{"compound": "TaRuPt4", "space_group": "F-43m", "method": "DFT-r2SCAN", "conventional cell volume [Å³]": 387.2, "number of atoms in the cell": 24}
{"compound": "BaAlGaO4", "space_group": "P6_3, No. 173", "method": "DFT-PBEsol", "conventional cell volume (Z = 2) [Å³]": 213.2, "volume per atom [Å³]": 15.23}
{"compound": "SrHg3Ga", "space_group": "I4mm, No. 107", "method": "SG4", "conventional cell volume (10 atoms) [Å³]": 246.6, "volume per atom [Å³]": 24.66}
{"compound": "NbSI2", "space_group": "C2, No. 5", "method": "r2SCAN+D4", "conventional cell volume (Z = 4) [Å³]": 515.2, "volume per atom [Å³]": 32.20}
{"compound": "ScFe3Mn3Sn6", "space_group": "P6mm", "method": "SevenNet-0 (machine-learned potential)", "conventional cell volume [Å³]": 227.6, "number of atoms in the cell": 13}
{"compound": "Ti2V4N5", "space_group": "Cmmm, No. 65", "method": "DFT-r2SCAN", "conventional cell volume (Z = 2) [Å³]": 213.6}
{"compound": "Al2AsP", "space_group": "P-4m2", "method": "MS2", "conventional cell volume [Å³]": 86.80, "number of formula units Z": 1}
{"compound": "MnPd", "space_group": "R-3m", "method": "DFT-PBE", "remark": "not the ground state", "conventional cell volume (hexagonal axes) [Å³]": 91.30, "number of atoms in the cell": 6, "volume per atom [Å³]": 15.22}
{"compound": "La2PtNi3", "space_group": "R-3m, No. 166", "method": "WC", "conventional cell volume (hexagonal axes, 18 atoms) [Å³]": 304.5}
{"compound": "Fe3AlC", "space_group": "R-3m, No. 166", "method": "DFT-r2SCAN", "conventional cell volume (hexagonal axes, 15 atoms) [Å³]": 166.5, "volume per atom [Å³]": 11.10}
{"compound": "GaBN2", "space_group": "P-62m, No. 189", "method": "r2SCAN+rVV10", "conventional cell volume [Å³]": 134.7, "number of formula units Z": 3}
{"compound": "W2MoGe2Si4", "space_group": "Cm, No. 8", "method": "DFT-PBEsol", "conventional cell volume (18 atoms) [Å³]": 249.1}
{"compound": "SrLa2ZrO6", "space_group": "P2_1/c, No. 14", "method": "SevenNet-0+D3(BJ) (machine-learned potential)", "conventional cell volume [Å³]": 314.1, "number of atoms in the cell": 20}
{"compound": "CsBa2BrCl4", "space_group": "I4/mcm, No. 140", "method": "r2SCAN+rVV10", "conventional cell volume [Å³]": 1080, "number of atoms in the cell": 32, "volume per atom [Å³]": 33.74}
{"compound": "Fr2CsI3Cl6", "space_group": "C2/m, No. 12", "method": "DFT-PBEsol", "conventional cell volume (24 atoms) [Å³]": 842.6}
{"compound": "OsReO6", "space_group": "Fm-3m", "method": "DFT-r2SCAN", "conventional cell volume [Å³]": 417.9, "number of atoms in the cell": 32}